Simulation summary

Q: What does r2SCAN with HSE06 band edges give for MgSiP2 [Pna21]?
A: The p-type pinning energy E_pin(p) − E_VBM is 0.35 eV and the n-type pinning energy below the conduction band minimum is 0.12 eV.